ZnBeS2 in Pna2_1 was studied in r²SCAN shifted to the HSE06 gap, where its onset of direct absorption at 1 per μm equals 4.89 eV, its calculated onset above band gap equals 0.23 eV, its onset of direct absorption at 10 per μm equals 5.38 eV, its direct absorption at 589 nm equals 0.00 per μm and its efficiency of an ideal solar cell 0.5 μm thick by direct absorption equals 0.0 %. Within r²SCAN+rVV10 shifted to the HSE06 gap, Rb2Cd3Br8 in C2/m is found to have an onset of direct absorption at 1 per μm of 4.38 eV, a calculated onset above band gap of 0.23 eV, an onset of direct absorption at 10 per μm of 5.11 eV, a direct absorption at 589 nm of 0.00 per μm and an efficiency of an ideal solar cell 0.5 μm thick by direct absorption of 0.0 %. Within r²SCAN shifted to the HSE06 gap, Ca2O(SO4) in C2/m is found to have an onset of direct absorption at 1 per μm of 5.20 eV, a calculated onset above band gap of 0.22 eV, an onset of direct absorption at 10 per μm of 7.23 eV, a direct absorption at 589 nm of 0.00 per μm and an efficiency of an ideal solar cell 0.5 μm thick by direct absorption of 0.0 %. BaNb2O6 in P4/m was studied in r²SCAN shifted to the HSE06 gap, where its onset of direct absorption at 1 per μm equals 3.93 eV, its calculated onset above band gap equals 0.71 eV, its onset of direct absorption at 10 per μm equals 4.20 eV, its direct absorption at 589 nm equals 0.00 per μm and its efficiency of an ideal solar cell 0.5 μm thick by direct absorption equals 0.1 %.